Simulation summary

MACE-MPA-0 (machine-learned potential) run on rutile (titanium dioxide) finished: unit cell volume (6 atoms) = 64.08 Å³, volume per atom = 10.68 Å³
PBEsol run on K2NaNbSe4 (I-42m, tetragonal) finished: volume of the conventional unit cell = 461.9 Å³, number of atoms in the cell = 16